DFT results

According to PET-OMat-S (machine-learned potential), tetragonal WIr$_{4}$Ag$_{3}$ (I4/mmm) has a unit-cell volume of 252.2 Å³ and a number of atoms in the cell of 16. According to revPBE+D3(BJ), β-LiPb (Pm-3m) has a volume of the conventional unit cell of 42.03 Å³, a number of atoms in the cell of 2 and a volume per atom of 21.01 Å³. At the r2SCAN+rVV10 level, orthorhombic Na$_{5}$OI$_{2}$Br (Immm) shows a volume of the unit cell (18 atoms) of 456.7 Å³ and a volume per atom of 25.37 Å³. At the DFT (PBEsol) level, trigonal SnCd$_{2}$Zn$_{3}$Te$_{6}$ (P3m1) shows a volume of the conventional unit cell of 387.3 Å³ and a number of atoms in the cell of 12. According to MS1, trigonal In$_{3}$Al$_{3}$Sb$_{2}$As$_{4}$ (P3m1) has a volume of the unit cell (12 atoms) of 337.0 Å³. According to r2SCAN meta-GGA, wurtzite magnesium telluride has a cell volume of 135.4 Å³, a number of atoms in the cell of 4 and a volume per atom of 33.85 Å³. At the DFT (PBEsol) level, monoclinic Pd$_{3}$Pt$_{2}$NiSi$_{3}$ (Pm) shows a cell volume of 122.0 Å³, a number of atoms in the cell of 9 and a volume per atom of 13.55 Å³. According to r2SCAN meta-GGA, orthorhombic CaRh$_{2}$O$_{4}$ (Pmmn) has a volume of the conventional unit cell (14 atoms) of 173.5 Å³.